DFT results

compound  space group  case  theory  remark  result
LaRbF$_4$  Pnma  (001) surface plane, top layer Rb, then F  r²SCAN  -  specific surface energy 0.4 J m⁻²
Sr$_2$BaO$_3$  P$\bar{3}$m1  -  LDA (VWN)  doubtful  hole effective mass (harmonic mean over directions) 1.191 m₀
Pt$_2$BiTe$_2$  P6$_3$/mmc  -  r²SCAN+rVV10  -  electric field gradient V$_{zz}$ at Bi 29.7 ×10²¹ V/m²; asymmetry parameter of the electric field gradient at Bi 0.00; magnitude of e²qQ/h at the Bi site 303 MHz; highest ν$_{NQR}$(Bi) 50.5 MHz; electric field gradient V$_{zz}$ at Te -6.38 ×10²¹ V/m²; asymmetry parameter of the electric field gradient at Te 0.00
VAlO$_4$  C2/m  N incorporated on the O sublattice, Wyckoff 4i, at 0.14 0 0.01 in direct coordinates  r²SCAN with HSE06 band edges  further charges may be stable  FWHM at 300 K of the luminescence from electron capture by a centre of charge 0 0.71 eV